Computed values

r²SCAN+rVV10 predicts that 1T-HfSe2 (space group P-3m1) has a unit cell volume of 75.65 Å³, a number of atoms in the cell of 3 and a volume per atom of 25.22 Å³. LDA predicts that CuTaGe (space group P63/mmc) has a unit cell volume of 84.97 Å³ and a number of atoms in the cell of 6. PBE gives Ag5In3O4 (space group C2/m) a unit cell volume of 489.5 Å³ and a number of atoms in the cell of 24. PBE gives ScTiLa2O6 (space group P4/mmm) a unit cell volume of 129.7 Å³ and a number of formula units Z of 1. PBEsol predicts that beta-Ga2O3 (space group C2/m) has a unit cell volume of 211.6 Å³ and a number of formula units Z of 4. LDA gives As2SSe2 (space group R-3m) a unit cell volume (hexagonal axes) of 314.9 Å³ and a number of atoms in the cell of 15. r²SCAN predicts that ZrFe4Al (space group F-43m) has a unit cell volume (24 atoms) of 326.2 Å³ and a volume per atom of 13.59 Å³. r²SCAN+rVV10 gives Pd3Nd2Sb4 (space group P4/nmm) a unit cell volume (Z = 2) of 418.3 Å³ and a volume per atom of 23.24 Å³. HSE06 gives Al4As3Bi (space group P-43m) a unit cell volume (Z = 1) of 199.7 Å³. r²SCAN+rVV10 gives Sn5FrCl11 (space group C2/m) a unit cell volume (34 atoms) of 1015 Å³ and a volume per atom of 29.85 Å³. GFN1-xTB (tight binding) predicts that HfSi7C8 (space group P3m1) has a unit cell volume of 190.5 Å³ and a number of atoms in the cell of 16. r²SCAN gives NbIrSi2 (space group Pbam) a unit cell volume of 696.0 Å³ and a number of atoms in the cell of 48. SevenNet-0 (machine-learned potential) gives chalcopyrite MgSiN2 a unit cell volume of 172.9 Å³ and a number of atoms in the cell of 16. r²SCAN gives HfNb2P (space group Cmcm) a unit cell volume (16 atoms) of 277.6 Å³. HSE06 predicts that Mg2Cd8S6Te3Se (space group Pm) has a unit cell volume of 564.4 Å³ and a number of formula units Z of 1. PBEsol gives Y3SeP2 (space group Immm) a unit cell volume of 268.0 Å³ and a number of atoms in the cell of 12. PET-OMAD-S+D3(BJ) (machine-learned potential) predicts that zinc blende GaP has a unit cell volume (Z = 4) of 156.4 Å³. r²SCAN gives MoSi2N4 (space group P63/mmc) a unit cell volume of 146.2 Å³, a number of atoms in the cell of 14 and a volume per atom of 10.44 Å³. HSE06 gives GaLaO3 (space group Imma) a unit cell volume of 235.0 Å³, a number of atoms in the cell of 20 and a volume per atom of 11.75 Å³. PBE gives PdIrSi2 (space group Pmn21) a unit cell volume of 117.9 Å³ and a number of formula units Z of 2. r²SCAN gives Li2CdGe3 (space group I-42d) a unit cell volume of 457.9 Å³ and a number of atoms in the cell of 24. EAM (force field) predicts that Au7Pd (space group Fm-3m) has a unit cell volume of 534.0 Å³, a number of formula units Z of 4 and a volume per atom of 16.69 Å³. MACE-MPA-0 (machine-learned potential) predicts that AuCo3Ca2 (space group R-3m) has a unit cell volume (hexagonal axes) of 306.8 Å³ and a number of formula units Z of 3. r²SCAN gives Cu2PbO2 (space group C2/c) a unit cell volume (Z = 4) of 300.6 Å³. r²SCAN gives CdYCaNaF8 (space group I-4m2) a unit cell volume of 315.6 Å³ and a number of formula units Z of 2. PBE gives Hf2TaNbC4 (space group P4mm) a unit cell volume (8 atoms) of 94.78 Å³. r²SCAN+rVV10 gives InSnF5 (space group P4) a unit cell volume of 121.8 Å³ and a number of atoms in the cell of 7. PET-MAD-S 1.6 (machine-learned potential) predicts that Al3PtLa (space group I4mm) has a unit cell volume of 204.1 Å³, a number of formula units Z of 2 and a volume per atom of 20.41 Å³. SevenNet-l3i5+D3(BJ) (machine-learned potential) predicts that ScLuO3 (space group R-3c) has a unit cell volume (hexagonal axes) of 392.8 Å³ and a number of formula units Z of 6. PBEsol gives Au4Se4Br3F (space group P1) a unit cell volume of 329.6 Å³ and a number of formula units Z of 1. r²SCAN gives V4FeGaC2 (space group P-6m2) a unit cell volume (8 atoms) of 92.00 Å³. rigid-ion Morse (force field) gives CaMg3O4 (space group Pmmm) a unit cell volume (Z = 1) of 85.65 Å³.